Simulation summary

According to r2SCAN, Ni2RhPt5 [Pbam] has a cell volume V of 225.8 Å³, a number of formula units Z of 2 and a volume per atom of 14.11 Å³.
According to AM05, rock salt HfN has a cell volume V of 90.82 Å³ and a number of atoms in the cell of 8.
According to r2SCAN, Zr3Pd4P2As2 [I-42m] has a cell volume V (Z = 2) of 433.0 Å³.
At the PBEsol level, Cs$_{3}$Br$_{2}$I [#164] shows a cell volume V of 297.1 Å³, a number of formula units Z of 1 and a volume per atom of 49.52 Å³.
At the HSE06 level, LiAsF$_{6}$ [#225] shows a cell volume V of 432.3 Å³ and a number of atoms in the cell of 32.
At the PET-MAD-S 1.6 (machine-learned potential) level, Pt$_{2}$CuIn [#225] shows a cell volume V (Z = 4) of 245.9 Å³.
According to HSE06, Nb$_{4}$ZnC$_{2}$S [#187] has a cell volume V of 111.8 Å³ and a number of formula units Z of 1.
According to r2SCAN, Tl$_{4}$TiO$_{4}$ [#82] has a cell volume V of 1392 Å³ and a number of formula units Z of 8.
At the SCAN level, Hf$_{2}$TaAl [#123] shows a cell volume V (4 atoms) of 74.91 Å³.
According to PET-OMat-S+D3(BJ) (machine-learned potential), Ba$_{2}$SrSb$_{2}$ [#164] has a cell volume V (5 atoms) of 209.2 Å³.
According to PET-MAD-S 1.6 (machine-learned potential), Cu4I3Br [P-43m] has a cell volume V of 208.4 Å³, a number of formula units Z of 1 and a volume per atom of 26.05 Å³.
According to PBEsol, rock-salt PbTe [Fm-3m] has a cell volume V (8 atoms) of 267.6 Å³.
At the MACE-MPA-0 (machine-learned potential) level, CaSb$_{2}$SnO$_{6}$ [#146] shows a cell volume V (hexagonal axes) of 506.1 Å³, a number of atoms in the cell of 30 and a volume per atom of 16.87 Å³.
At the PBE+U level, LiFe$_{3}$O$_{2}$F$_{6}$ [#14] shows a cell volume V (24 atoms) of 267.8 Å³.
At the WC level, GaB$_{3}$Sb$_{4}$ [#215] shows a cell volume V (8 atoms) of 161.8 Å³.
According to rev-vdW-DF2, Ti$_{6}$CuPd [#200] has a cell volume V of 124.4 Å³ and a number of atoms in the cell of 8.